Computed values

1. tetragonal Pd2 Ta5 (I4/mmm): DFT-r2SCAN unscreened Drude plasma frequency ħω_p 5.08 eV, lowest unscreened intraband plasma energy over electric-field directions 3.02 eV, lowest plasmon energy 20.59 eV, solar absorptance of an opaque sample 39 %, luminous transmittance of a 10 nm thick film 22 %, hyperbolic window width 0.00 eV
2. tetragonal Mo1 V8 W1 (P4/n), 2 + 2 superlattice: MACE-MPA-0 (machine-learned potential) E_f 0.0 eV atom⁻¹
3. ferroelectric orthorhombic hafnium(IV) oxide, aluminum on the hafnium site paired with strontium on the hafnium site: DFT-HSE06 (remark: the host may rearrange around Al_Hf–Sr_Hf(+3); the host may rearrange around Al_Hf–Sr_Hf(0)) transition level (0/3+) above E_v 0.44 eV, transition level (0/3+) below E_c 5.65 eV
4. triclinic I4 O12 Pb1 Pd1 (P1): DFT-r2SCAN elastic constant C45 1.7 GPa, elastic constant C46 0.9 GPa, elastic constant C56 -1.0 GPa
5. hexagonal Cl1 Cs1 F2 (P6₃/mmc): WC mean atomic volume 30 Å³/atom
6. wurtsalt ZnZrN₂: DFT-r2SCAN electron Fröhlich parameter α_e 2.06, polaron binding energy for electrons 156 meV, α_h 1.05, stabilisation energy of the hole polaron 79 meV, m_pol (holes) 0.78 m0
7. elemental silicon (Si), aluminum at a substitutional site paired with arsenic at a substitutional site: DFT-HSE06 binding energy (energy released on pairing) for Fermi energy at the valence band edge 0.82 eV, binding energy (energy released on pairing) for Fermi energy at mid-gap 0.82 eV, binding energy (energy released on pairing) for Fermi energy at the conduction band edge 0.82 eV, binding energy (energy released on pairing) for neutral pair from neutral constituents 1.97 eV
8. C6H4B2N2SeCl6 (C2/c): r2SCAN+rVV10 E_f -0.4 eV atom⁻¹
9. BiZr2Se6 (C2/m): r2SCAN+rVV10 E_f -1.1 eV atom⁻¹
10. trigonal I2 P1 Y2 (P3̄m1): r2SCAN+rVV10 λ at the reflectance dip 740 nm, reflectance at the local minimum of the reflection spectrum 11 %
11. Ta2AuAl (Cmm2): rSCAN E_f -0.2 eV atom⁻¹
12. tetragonal Be1 Cd3 Te4 (I4̄2m), tellurium self-interstitial: r2SCAN+rVV10 with HSE06 band edges donor level (0/+) above E_v 0.32 eV, donor level (0/+) below E_c 1.75 eV
13. clinopyroxene NaScGe₂O₆, at 300 K: DFT-r2SCAN median free path of the heat carriers 13 nm, κ-weighted median phonon speed 3.0 km s⁻¹, median phonon lifetime (heat-carrying modes) 3.7 ps
14. Sr2MgBiP (Cmc21): r2SCAN with spin–orbit coupling (remark: The undoped crystal's own electrons and holes change the coefficient by 10 μV/K or more up to 10¹⁸ per cm³ at 900 K, and the second set's often at heavier doping and lower temperature too. Those values hang on the gap, and on giving electrons and holes the same relaxation time. r2SCAN usually makes a gap too narrow. HSE06 gives these bands a gap of 0.95 eV) undoped thermopower S at 600 K with relaxation time inversely proportional to the DOS 139 μV K⁻¹, undoped thermopower S at 900 K with relaxation time inversely proportional to the DOS 12 μV K⁻¹
15. Sr2Ni3 (Cmce): DFT-r2SCAN 400–700 nm absorption cross section per volume of a sphere in water in the small-particle limit 19 μm²/μm³, 700–1350 nm absorption cross section per volume of a sphere in water in the small-particle limit 5.2 μm²/μm³
16. hexagonal Al3 Mg1 Zr5 (P6₃/mcm): DFT-r2SCAN modulus of rigidity (G) 63 GPa, E 157 GPa
17. RbCaSbCl6 (P312): DFT-HSE06 mass per unit volume 2.445 g/cm3, average nearest-neighbor distance 2.747 angstrom, cell parameter a 7.085 angstrom, c 7.187 angstrom, average of the 2 shortest interatomic distances from the Cl site 2.705 angstrom
18. monoclinic lithium dysprosium tetraphosphate (LiDyP₄O₁₂) (C2/c): DFT-r2SCAN elastic constant C46 4.1 GPa
19. tetragonal La5 Sb4 Sn1 (I4/m): r2SCAN+rVV10 elastic constant C16 20.3 GPa
20. interface of MgS with ZnₓCd₁₋ₓS (x = 0.4375), strained to GaAs (001): HSE06 with spin–orbit coupling CBO (Zn₀.₄₃₇₅Cd₀.₅₆₂₅S relative to MgS) -1.116 eV, VBO (MgS relative to Zn₀.₄₃₇₅Cd₀.₅₆₂₅S) -0.909 eV, calculated bandgap of MgS 4.534 eV, calculated bandgap of Zn₀.₄₃₇₅Cd₀.₅₆₂₅S 2.510 eV
21. tetragonal Mg1 Se4 Zn3 (I4̄2m), selenium antisite on the zinc site, site 2b at 0 0 0.5: r2SCAN with HSE06 band edges double acceptor level (2−/−) above E_v 2.00 eV, double acceptor level (2−/−) below E_c 0.68 eV
22. Ag4CdSi2S7 (Cc): DFT-r2SCAN elastic constant C11 74.8 GPa, elastic constant C12 36.9 GPa, elastic constant C13 47.5 GPa, elastic constant C22 65.2 GPa, elastic constant C23 41.3 GPa, elastic constant C33 82.7 GPa
23. orthorhombic Hf2 Ir1 Ru1 (Cmcm): DFT-r2SCAN 400–700 nm absorption cross section per volume of a sphere in water in the small-particle limit 11 μm²/μm³, 700–1350 nm absorption cross section per volume of a sphere in water in the small-particle limit 5.4 μm²/μm³
24. Ba3AlAs3 (Cmce): r2SCAN+rVV10 electron density-of-states effective mass 0.74 m0, effective density of states in the conduction band at 300 K 1.6e+19 cm^-3, splitting between the lowest and second-lowest conduction bands 0.32 eV, hole effective mass m_h* 1.0 m0, density-of-states mass m_d* for holes 1.8 m0, N_v at 300 K 6.3e+19 cm^-3